First-principles data

- hexagonal BeO(11-20)/monoclinic GdNbO4(110) heterointerface: r2SCAN+rVV10 with HSE06 band edges (remark: 4f levels left out) valence offset (film less substrate) -0.665 eV, conduction offset (film less substrate) 3.74 eV
- Sr2MoO4(010) (Pbca, orthorhombic), outermost layer O, subsurface Sr: r2SCAN+U tensile surface stress averaged over directions 1.5 N/m
- DyRhGe2 (Immm, orthorhombic): r²SCAN bulk modulus 124 GPa
- KAlTe2 (I4/mcm): GGA-PBEsol calculated band gap 1.61 eV
- BaInGe2Se6 (C2/c, monoclinic): r2SCAN+rVV10 resistivity times mean free path along worst axis 128 ×10⁻¹⁶ Ω m²
- ordered TiGe0.75Si0.25 (P21/m, monoclinic): r²SCAN mean interband ε2 from 800 to 2500 nm 41
- SrZnSbF (P4/nmm), (101) surface, ending in Sr over ZnF: r²SCAN outer atoms move out from slab middle (Sr) -0.35 Å
- α-W(111)/rhombohedral ZnTiO3(0001) interface: r2SCAN+rVV10 (remark: this method failed a lab check: work of separation) work of separation 2.44 J/m²
- Zn0.625Mg0.375S0.9375Te0.0625/AlxGa1−xAs (x = 0.875), (110) orientation, at the in-plane lattice constant of Ge: HSE06 + SOC (remark: this method failed a lab check: barrier for electrons) electron barrier from the first layer into the second 0.206 eV
- K4Na2Fe(HF2)3F6 (P2, monoclinic): r2SCAN+U other spins edge below the valence band top 0.90 eV, other spins edge above the conduction band bottom 2.93 eV
- Y2Au4ZnSi3 (P-4m2, tetragonal): r²SCAN elastic constant (C11) 186 GPa, elastic constant (C12) 75.6 GPa, elastic constant (C13) 106 GPa, elastic constant (C33) 170 GPa, elastic constant (C44) 42.9 GPa, elastic constant (C66) 40.2 GPa
- SrAu4Sn (F-43m, cubic), neutral Sn_Au center, 24 atoms per supercell, pure elements as reference: r2SCAN+D3(BJ)-ATM (remark: doubtful) formation energy 0.35 eV
- Sr2Al3O6F (P-1, triclinic): r²SCAN elastic constant (C11) 133 GPa, elastic constant (C12) 54.9 GPa, elastic constant (C13) 57.5 GPa, elastic constant (C22) 150 GPa, elastic constant (C23) 52.8 GPa, elastic constant (C33) 174 GPa
- ThNAt (P4/nmm), sheet, 2 layers: PET-MAD-S 1.6+D3(BJ) (machine-learned potential) cleavage energy 0.36 J/m2
- MgPt5Ag2 (I4/mmm, tetragonal): r²SCAN bulk modulus 185 GPa
- SrSbSe2F (P4/nmm, tetragonal): r2SCAN + SOC (remark: The undoped crystal's own electrons and holes change the coefficient by 10 μV/K or more up to 10¹⁹ per cm³ at 300 K, up to 10¹⁹ at 600 K and up to 10²⁰ at 900 K, and the second set's often at heavier doping and lower temperature too. Those values, of which some even have their sign reversed, hang on the gap, and on giving electrons and holes the same relaxation time. r2SCAN usually makes a gap too narrow. HSE06 gives these bands a gap of 0.06 eV) undoped carriers of each sign (300 K) 3.8e+18 per cm³, undoped carriers of each sign (600 K) 1.6e+19 per cm³, undoped carriers of each sign (900 K) 3.9e+19 per cm³
- YNbGa (P4/nmm, tetragonal): r²SCAN calculated band gap 0.00 eV
- Na3Co2SbO6 (C2/m, monoclinic): r2SCAN+U electron mass (at 3° from a) 0.40 m_e, electron mass (along b) 0.41 m_e, electron mass (at 3° from the normal to the ab plane) 0.68 m_e
- K2NaAgF6 (Fm-3m): SevenNet-0 (machine-learned potential) formation energy -2.10 eV/atom
- KSrBe2(BO3)2F (P63/m, hexagonal): r2SCAN shifted to the HSE06 gap refractive index at 589 nm (across c) 1.60, refractive index at 589 nm (along c) 1.56
- CsSbCl6 (R-3, rhombohedral): HISS calculated band gap 4.26 eV
- ordered Rb0.5K0.5VBr4 (R-3, rhombohedral): r2SCAN+U+rVV10 energy above hull 81 meV/atom, density 3.45 g/cm³
- KAg2ScCl6 (R3, rhombohedral): HSE calculated band gap 4.10 eV
- CuCoPtPd (Pmmm): PBEsol+DMFT largest lasting moment of a d shell in the paramagnet 1.803 μB, largest instantaneous moment of a d shell 1.970 μB
- CrB-type MoB, temp. 300 K: r²SCAN median free path (heat carriers) 89 nm, median speed (heat carriers) 4.0 km/s, median lifetime (heat carriers) 23 ps
- C5H4CoNO3P (P21/c, monoclinic): r2SCAN+rVV10 elastic constant (C46) -8.5 GPa
- Nb2Mn3Ni (R-3m, rhombohedral): r²SCAN field gradient Vzz (Nb) -2.24 ×10²¹ V/m², field gradient's asymmetry (Nb) 0.35, quadrupole coupling size (Nb) 17.3 MHz, highest NQR line (Nb) 2.86 MHz, field gradient Vzz (Mn) -1.10 ×10²¹ V/m², field gradient's asymmetry (Mn) 0.33
- ordered Hf0.5Zr0.5NbGe (I4mm, tetragonal): GGA-PBEsol density of states within about 0.2 eV of the Fermi level 0.466 states/eV per atom, shear modulus (Hill average) 65.40 GPa, Young's modulus (Hill average) 172.6 GPa, elastic constant C11 203.9 GPa, elastic constant C12 174.4 GPa, elastic constant C13 90.22 GPa
- HfMoCN (R3m, rhombohedral): PET-MAD-S 1.6 (machine-learned potential) bulk modulus 267 GPa
- ordered Ga0.25Al0.75Sb (Pmn21, orthorhombic), H_i center: the study of a defect (r2SCAN, against HSE06's band edges) defect's formation energy in mid-gap, under the growth that favours it 1.69 eV
- Ba2Sr4Ca5 (C2/m, monoclinic): r²SCAN states at the Fermi level 0.89 per eV per atom
- ordered Ba0.5Sr0.5Te2 (P4/nbm, tetragonal): r2SCAN+rVV10 bulk modulus 35 GPa